Simulation summary

At the DFT-PBEsol level, a (001) slab of CoGeHf (Pnma, No. 62) (3.6 Å slab) shows a calculated bandgap of 0.00 eV.
At the r²SCAN+rVV10 level, CeGeI2La (P3m1, No. 156) shows a calculated bandgap of 0.15 eV.
At the DFT-HSE06 level, NiRhSi4 (P4/mmm, No. 123) shows a calculated bandgap of 0.00 eV.
According to DFT-HSE06, CuLaSe2SnTe (Cmcm, No. 63) has a calculated bandgap of 1.43 eV.
According to DFT-HSE06, AsSe6Sn3 (P21/m, No. 11) has a calculated bandgap of 0.00 eV.
At the DFT-HSE06 level, TeS2 (Pbcn) shows a calculated bandgap of 1.98 eV.
Experiment gives Zn2SiO4 (willemite, R-3) a band gap of 5.4 eV. At the DFT-r2SCAN level, Zn2SiO4-III (Pnma) shows a calculated bandgap of 3.37 eV.
According to DFT-HSE06, AgCuCdSiS4 (I-4) has a calculated bandgap of 2.12 eV.
Measurements on Sc2S3 (Fddd) find a band gap of 2.78 eV. At the DFT-HSE06 level, Sc2S3 (scandium sesquisulfide) (P-3m1, No. 164) shows a calculated bandgap of 2.51 eV.
According to DFT-HSE06, Ag2Cl8KRh (P-1, No. 2) has a calculated bandgap of 0.95 eV.
According to DFT-HSE06, MgNbMoO6 (P42nm) has a calculated bandgap of 1.66 eV.
According to DFT-HSE06, AlK3P4Sr3 (P63mc, No. 186) has a calculated bandgap of 1.81 eV.